Simulation summary

Task: estimate the DFT-r2SCAN result for monoclinic Sr4Ir2Ga3 [C2/m, monoclinic].
Answer: E_hull 58 meV per atom, cohesive energy of the solid 3.81 eV atom⁻¹, DOS at E_F 0.51 per eV per atom, Sommerfeld parameter γ from the bare DOS at E_F 10.80 mJ/(mol K²), theoretical density 6.53 g/cm3 and ΔH_f (incl. SOC) -0.473 eV atom⁻¹

Q: What does DFT-r2SCAN give for orthorhombic YRhC2 [Amm2, orthorhombic]?
A: The E_hull is 13 meV per atom, the cohesive energy of the solid is 6.63 eV atom⁻¹, the DOS at E_F is 0.18 per eV per atom, the Sommerfeld parameter γ from the bare DOS at E_F is 1.72 mJ/(mol K²) and the theoretical density is 6.72 g/cm3.

Task: estimate the r²SCAN+rVV10 result for kagome metal KV3Sb5.
Answer: E_hull 25 meV per atom, cohesive energy of the solid 3.60 eV atom⁻¹, DOS at E_F 0.32 per eV per atom, Sommerfeld parameter γ from the bare DOS at E_F 6.84 mJ/(mol K²), theoretical density 5.73 g/cm3 and ΔH_f (incl. SOC) -0.299 eV atom⁻¹

Q: What does DFT-r2SCAN give for hexagonal Zr3CoNiPdAl3 [P-6, hexagonal]?
A: The E_hull is 0.0 meV per atom, the cohesive energy of the solid is 5.28 eV atom⁻¹, the DOS at E_F is 0.40 per eV per atom, the Sommerfeld parameter γ from the bare DOS at E_F is 8.37 mJ/(mol K²) and the theoretical density is 6.52 g/cm3.

Q: What does DFT-r2SCAN give for tetragonal NdPtSi [I41md, tetragonal] (remark: 4f levels left out)?
A: The E_hull is 0.0 meV per atom, the DOS at E_F is 0.66 per eV per atom, the Sommerfeld parameter γ from the bare DOS at E_F is 4.71 mJ/(mol K²), the theoretical density is 9.53 g/cm3 and the ΔH_f (incl. SOC) is -1.225 eV atom⁻¹.

Q: What does DFT-r2SCAN give for TaPdB [Cmcm]?
A: The E_hull is 0.0 meV per atom, the cohesive energy of the solid is 6.75 eV atom⁻¹, the DOS at E_F is 0.34 per eV per atom, the Sommerfeld parameter γ from the bare DOS at E_F is 2.43 mJ/(mol K²), the theoretical density is 13.35 g/cm3 and the ΔH_f (incl. SOC) is -0.669 eV atom⁻¹.

Task: estimate the DFT-r2SCAN result for Sc2InIrO8 [Cmmm].
Answer: E_hull 93 meV per atom, cohesive energy of the solid 5.50 eV atom⁻¹, DOS at E_F 0.16 per eV per atom, Sommerfeld parameter γ from the bare DOS at E_F 4.6 mJ/(mol K²), theoretical density 6.02 g/cm3 and ΔH_f (incl. SOC) -2.148 eV atom⁻¹

Q: What does DFT-r2SCAN give for cubic Ti2MnCo [Fm-3m, cubic]?
A: The E_hull is 19 meV per atom, the cohesive energy of the solid is 4.60 eV atom⁻¹, the DOS at E_F is 0.28 per eV per atom, the Sommerfeld parameter γ from the bare DOS at E_F is 2.68 mJ/(mol K²) and the theoretical density is 6.75 g/cm3.

Task: estimate the DFT-r2SCAN result for orthorhombic BaLaSi2 [Amm2, orthorhombic].
Answer: E_hull 97 meV per atom, cohesive energy of the solid 4.42 eV atom⁻¹, DOS at E_F 0.49 per eV per atom, Sommerfeld parameter γ from the bare DOS at E_F 4.60 mJ/(mol K²) and theoretical density 4.80 g/cm3

Task: estimate the DFT-r2SCAN result for tetragonal BaIr2Sn2 [P4/nmm, tetragonal].
Answer: E_hull 14 meV per atom, cohesive energy of the solid 5.04 eV atom⁻¹, DOS at E_F 0.53 per eV per atom, Sommerfeld parameter γ from the bare DOS at E_F 6.20 mJ/(mol K²), theoretical density 10.83 g/cm3 and ΔH_f (incl. SOC) -0.465 eV atom⁻¹

Q: What does DFT-r2SCAN give for tetragonal ScCrIr4Ga2 [P4/mmm, tetragonal]?
A: The E_hull is 0.0 meV per atom, the cohesive energy of the solid is 5.84 eV atom⁻¹, the DOS at E_F is 0.33 per eV per atom, the Sommerfeld parameter γ from the bare DOS at E_F is 6.24 mJ/(mol K²), the theoretical density is 14.47 g/cm3 and the ΔH_f (incl. SOC) is -0.608 eV atom⁻¹.

Task: estimate the DFT-r2SCAN result for tetragonal Pd6AlGe [P4/mmm, tetragonal].
Answer: E_hull 69 meV per atom, cohesive energy of the solid 4.49 eV atom⁻¹, DOS at E_F 0.69 per eV per atom, Sommerfeld parameter γ from the bare DOS at E_F 12.96 mJ/(mol K²) and theoretical density 10.46 g/cm3

Task: estimate the DFT-r2SCAN result for monoclinic Hf2CuGa3 [Cm, monoclinic].
Answer: E_hull 0.0 meV per atom, cohesive energy of the solid 4.68 eV atom⁻¹, DOS at E_F 0.33 per eV per atom, Sommerfeld parameter γ from the bare DOS at E_F 4.74 mJ/(mol K²), theoretical density 10.65 g/cm3 and ΔH_f (incl. SOC) -0.488 eV atom⁻¹

Task: estimate the DFT-r2SCAN result for orthorhombic FeCo14Ni [Amm2, orthorhombic].
Answer: E_hull 39 meV per atom, cohesive energy of the solid 4.71 eV atom⁻¹, DOS at E_F 0.59 per eV per atom, Sommerfeld parameter γ from the bare DOS at E_F 22.2 mJ/(mol K²) and theoretical density 9.05 g/cm3

Task: estimate the DFT-r2SCAN result for monoclinic Y6P5F [C2/m, monoclinic].
Answer: E_hull 48 meV per atom, cohesive energy of the solid 5.56 eV atom⁻¹, DOS at E_F 0.27 per eV per atom, Sommerfeld parameter γ from the bare DOS at E_F 7.6 mJ/(mol K²) and theoretical density 4.45 g/cm3

Q: What does DFT-r2SCAN give for BaNiZnGa2 [P4/mmm]?
A: The E_hull is 125 meV per atom, the cohesive energy of the solid is 3.09 eV atom⁻¹, the DOS at E_F is 0.36 per eV per atom, the Sommerfeld parameter γ from the bare DOS at E_F is 4.20 mJ/(mol K²) and the theoretical density is 6.37 g/cm3.

Q: What does DFT-r2SCAN give for NbVRh [Imma]?
A: The E_hull is 25 meV per atom, the cohesive energy of the solid is 5.87 eV atom⁻¹, the DOS at E_F is 0.95 per eV per atom, the Sommerfeld parameter γ from the bare DOS at E_F is 6.75 mJ/(mol K²) and the theoretical density is 9.03 g/cm3.

Task: estimate the DFT-r2SCAN result for cubic ScPdZnGa [F-43m, cubic].
Answer: E_hull 93 meV per atom, cohesive energy of the solid 3.73 eV atom⁻¹, DOS at E_F 0.36 per eV per atom, Sommerfeld parameter γ from the bare DOS at E_F 3.44 mJ/(mol K²) and theoretical density 7.48 g/cm3

Q: What does DFT-r2SCAN give for Hf2Pd2Ag2InAl [P-4m2]?
A: The E_hull is 73 meV per atom, the cohesive energy of the solid is 4.53 eV atom⁻¹, the DOS at E_F is 0.36 per eV per atom, the Sommerfeld parameter γ from the bare DOS at E_F is 6.72 mJ/(mol K²), the theoretical density is 10.98 g/cm3 and the ΔH_f (incl. SOC) is -0.444 eV atom⁻¹.

Q: What does DFT-r2SCAN give for hexagonal Hf3Zr3GaBi2 [P-62m, hexagonal]?
A: The E_hull is 94 meV per atom, the cohesive energy of the solid is 5.22 eV atom⁻¹, the DOS at E_F is 0.30 per eV per atom, the Sommerfeld parameter γ from the bare DOS at E_F is 6.30 mJ/(mol K²), the theoretical density is 10.66 g/cm3 and the ΔH_f (incl. SOC) is -0.363 eV atom⁻¹.

Q: What does DFT-r2SCAN give for BaSrAgZn [Amm2]?
A: The E_hull is 22 meV per atom, the cohesive energy of the solid is 2.26 eV atom⁻¹, the DOS at E_F is 0.79 per eV per atom, the Sommerfeld parameter γ from the bare DOS at E_F is 7.44 mJ/(mol K²) and the theoretical density is 4.85 g/cm3.

Task: estimate the DFT-r2SCAN result for rhombohedral Sc4Pd2CuAu [R-3m, rhombohedral].
Answer: E_hull 11 meV per atom, cohesive energy of the solid 4.68 eV atom⁻¹, DOS at E_F 0.69 per eV per atom, Sommerfeld parameter γ from the bare DOS at E_F 12.96 mJ/(mol K²), theoretical density 7.51 g/cm3 and ΔH_f (incl. SOC) -0.742 eV atom⁻¹

Q: What does DFT-r2SCAN give for CrGa2 [P4/mmm]?
A: The E_hull is 37 meV per atom, the cohesive energy of the solid is 3.13 eV atom⁻¹, the DOS at E_F is 0.50 per eV per atom, the Sommerfeld parameter γ from the bare DOS at E_F is 3.51 mJ/(mol K²) and the theoretical density is 6.18 g/cm3.

Task: estimate the DFT-r2SCAN result for tetragonal Mg2HfPd9 [P4/mmm, tetragonal].
Answer: E_hull 10 meV per atom, cohesive energy of the solid 4.50 eV atom⁻¹, DOS at E_F 0.82 per eV per atom, Sommerfeld parameter γ from the bare DOS at E_F 23.2 mJ/(mol K²), theoretical density 10.63 g/cm3 and ΔH_f (incl. SOC) -0.609 eV atom⁻¹